Simulation summary

1. Hf5Sn3 in P63/mcm: r2SCAN density of states at the Fermi energy 0.45 per eV per atom
2. tetragonal Ru$_{5}$V$_{4}$Si in P4/mmm, #123: r2SCAN spectral reflectance R(λ) at 450 nm 61 %, spectral reflectance R(λ) at 550 nm 58 %, spectral reflectance R(λ) at 633 nm 57 %, spectral reflectance R(λ) at 650 nm 57 %
3. tetragonal Zn$_{2}$AuSrGe in I4mm, #107: r2SCAN DOS at the Fermi level (SOC included) 0.29 per eV per atom
4. β-ZrNBr, Br$_{\mathrm{i}}$: HSE06 charge-state transition level (-1/+1) referenced to the VBM 1.77 eV, charge-state transition level (-1/+1) under the CBM 0.59 eV
5. tetragonal SnRu$_{2}$Si in P4/mmm, #123: r2SCAN mean Ru Bader volume 16.1 Å³, mean Sn Bader volume 15.3 Å³, mean Si Bader volume 10.2 Å³
6. rhombohedral Fe$_{3}$Mn$_{3}$Si$_{2}$ in R3m, #160: r2SCAN wavenumber shift per unit pressure of the highest-lying mode 3.5 cm-1/GPa, Grüneisen parameter of the highest-frequency mode 1.36, minimum mode Grüneisen parameter for frequencies at or above 50 cm-1 1.02, bulk modulus 138 GPa
7. ScVAu4 in P4/mmm: r2SCAN G 52.4 GPa, E 140 GPa, Poisson ratio 0.33, mass density 14 g/cm³, bulk modulus (K) 137 GPa, elastic anisotropy index Aᵁ 2.6
8. trigonal Pt$_{2}$Ti$_{7}$C$_{6}$ in P-3m1, #164: r2SCAN G 133 GPa, E 336 GPa
9. monoclinic NbLuO$_{4}$ in P2$_{1}$/c, #14: SevenNet-0 (machine-learned potential) formation energy -3.09 eV per atom
10. rhombohedral Rb$_{2}$CsSbCl$_{6}$ in R3, #146: r²SCAN+rVV10 electron effective mass m$_{n}$* (density of states) 6.9 mₑ, electron effective density of states (Nc) at room temperature 4.6e+20 cm⁻³, energy offset of the second conduction band from the first 0.01 eV, m$_{h}$* 6.6 mₑ, hole DOS effective mass 8.7 mₑ, effective valence band density of states (300 K) 6.5e+20 cm⁻³
11. BaY2PdO5 in P4/mbm: r2SCAN wavenumber shift per unit pressure of the highest-lying mode 5.9 cm-1/GPa, Grüneisen parameter of the highest-frequency mode 1.21, minimum mode Grüneisen parameter for frequencies at or above 50 cm-1 0.72, bulk modulus 146 GPa
12. rhombohedral Pd$_{7}$Sr$_{3}$B$_{2}$ in R-3m, #166: r2SCAN unscreened intraband plasma energy 2.76 eV, smallest principal value of unscreened ħω_p 2.22 eV, lowest-energy plasmon 21.25 eV, fraction of incident sunlight absorbed by an opaque specimen 44 %, VLT (10 nm film) 29 %, spectral width of the hyperbolic regime 0.00 eV
13. P6$_{3}$/mmc K$_{3}$Sb(0001) covered by Fd-3m NdMg$_{2}$(111): r²SCAN+rVV10 d$_{min}$ (film–substrate) 3.32 Å, interfacial dipole energy 1.93 eV
14. trigonal NiAlPt in P3m1, #156: HSE06 average volume per atom 13.3 Å3/atom
15. orthorhombic AlRhCe in Pnma, #62: r2SCAN average net Bader charge per Ce atom 1.28 e, average net Bader charge per Rh atom -2.40 e, average net Bader charge per Al atom 1.12 e
16. BaPdAuSb2 in P21/m: r²SCAN+rVV10 formation energy -0.80 eV per atom
17. monoclinic ScLiI$_{4}$ in C2/m, #12: r²SCAN+rVV10 electron effective mass m* 1.30 mₑ
18. orthorhombic PtEr$_{2}$ in Pnma, #62: r2SCAN (remark: metallic, and in good metals electrons carry most of the heat) bulk-to-shear modulus ratio 2.99, v$_{l}$ 3.08 km/s, v$_{t}$ 1.48 km/s, Debye-averaged speed of sound 1.67 km/s, Debye temperature θ$_{D}$ 172 K, minimum phonon thermal conductivity 0.40 W/mK
19. trigonal MgSmNaCl$_{6}$ in P-31c, #163: r²SCAN+rVV10 (remark: 4f levels left out) ΔE$_{hull}$ 37 meV/atom, mass density 2.96 g/cm³
20. tetragonal HfMgN$_{2}$ in I4$_{1}$/amd, #141: r²SCAN+rVV10 B$_{0}$ 210 GPa
21. tetragonal AlCr in P4/nmm, #129: LAK density of electronic states g(E) within roughly 0.4 eV on either side of the Fermi level 0.456 states/eV per atom
22. KIF6 in R-3: PBEsol single-crystal elastic constant C13 5.27 GPa, single-crystal elastic constant C33 22.43 GPa, single-crystal elastic constant C44 5.31 GPa, Poisson's ratio (Hill) 0.298, polycrystalline longitudinal elastic wave velocity v$_{l}$ 2.371 km/s, speed of sound (shear waves, polycrystal) 1.271 km/s
23. trigonal Ru$_{2}$ScSr$_{3}$O$_{9}$ in P-3m1, #164: HSE06 calculated E$_{gap}$ 0.00 eV
24. Na6O(AsO4)Br in F-43m: HSE06 calculated E$_{g}$^dir 3.62 eV, calculated electronic band gap E$_{g}$ with SOC included 3.58 eV